Computed values

compound	symmetry	theory	result
Zn3AsBrCl2	Pm	DFT (PBEsol)	unit cell volume (7 atoms) 176.2 Å³
ScTi2B6	R-3m	r2SCAN meta-GGA	volume of the conventional unit cell (hexagonal axes) 242.7 Å³; number of atoms in the cell 27; volume per atom 8.990 Å³
La2CuNiO5	C2/m	r2SCAN meta-GGA	volume of the conventional unit cell 464.4 Å³; number of formula units Z 4
YScAs2	R-3m	PET-OMAD-S (machine-learned potential)	cell volume V (hexagonal axes, 12 atoms) 261.0 Å³
MgCdCl2	R-3m	rVV10	volume of the conventional unit cell (hexagonal axes) 334.3 Å³; number of formula units Z 3
Nb3W2Mo4	P-3m1	r2SCAN meta-GGA	unit cell volume 147.2 Å³; number of formula units Z 1
MgNi5Sb	P4/mmm	r2SCAN meta-GGA	volume of the unit cell (Z = 1) 93.31 Å³
MgZn4O5	R3m	DFT (PBEsol)	unit cell volume (hexagonal axes) 354.4 Å³; number of formula units Z 3
YCuSi	P4/nmm	TM	volume of the conventional unit cell (Z = 2) 107.3 Å³
Ni7Zn3	C2/m	DFT (PBEsol)	cell volume 220.0 Å³; number of atoms in the cell 20
In3SbSe2	I4/mmm	DFT (PBEsol)	volume of the conventional unit cell 305.3 Å³; number of formula units Z 2
Li3MnO4	P-43m	r2SCAN+U	unit-cell volume 82.16 Å³; number of atoms in the cell 8; volume per atom 10.27 Å³
ordered Mg0.4Hg0.2Zn0.4Te	R3m	DFT (PBE)	unit-cell volume (hexagonal axes, 30 atoms) 987.6 Å³; volume per atom 32.92 Å³
Zn3Fe9O16	P-4m2	r2SCAN+U	cell volume V (Z = 1) 303.0 Å³
Y8CoAgAu	Cm	PET-OMat-S (machine-learned potential)	unit-cell volume 586.5 Å³; number of atoms in the cell 22
VTeSe4	P-1	r2SCAN+rVV10	unit-cell volume 299.4 Å³; number of formula units Z 2